With DFT (r2SCAN), we obtain for the lanthanum copper molybdenum oxide La4Cu3MoO12 (P21/m) a Curie Weiss temperature of -235 K.
Calculations on the barium zinc oxide BaZn2O3 (Immm) with r2SCAN+U ΔSCF, scaled to measurement yield an estimated energy of Ce³⁺'s lowest 4f-5d absorption of 2.93 eV.
Calculations on C4H14CdCl2N2O5S (P21) with r2SCAN+rVV10 yield an elastic constant (C46) of -0.6 GPa.
With DFT (r2SCAN), we obtain for HfOSe (P4/nmm) (-0.75% equibiaxial strain in (110)) a volume of 14.5 Å³ per atom.
With DFT (PBEsol), we obtain for the Gd-Ni-Zn compound Gd2NiZn3 (Pmm2) (+1.5% strain along [010], no Poisson relaxation) a mean distance to the nearest neighbour of 2.644 Å, a shortest distance from Ni to its first shell of neighbours of 2.504 Å and a longest distance from Ni to its first shell of neighbours of 2.522 Å.
With DFT (r2SCAN), we obtain for the V-Fe-Pt compound V2FePt8 (C2/m) a states at the Fermi level per eV per atom of its element (V 3d) of 1.48, a states at the Fermi level per eV per atom of its element (Fe 3d) of 0.62 and a states at the Fermi level per eV per atom of its element (Pt 5d) of 0.51.
With DFT (r2SCAN), we obtain for CsCl-type LiHg (Pm-3m) an absorption of a small sphere in water (400 to 700 nm) of 13 μm²/μm³ and an absorption of a small sphere in water (700 to 1350 nm) of 3.0 μm²/μm³.
Calculations on Si2ON2 (Cmc21) (at 600 K) with DFT (r2SCAN) yield a frequency below which heat is carried (50%) of 129 cm-1 and a frequency below which heat is carried (90%) of 370 cm-1.